Computed values

[hybrid DFT (HSE06)] Zn3Cd2MgS6 [P3m1], under biaxial strain of +2% in the (11-20) plane, other dimensions fixed: average nearest-neighbor distance ⟨d_NN⟩ = 2.434 Å, shortest S nearest-neighbour distance = 2.375 Å, maximum distance from S to its first-shell neighbors = 2.578 Å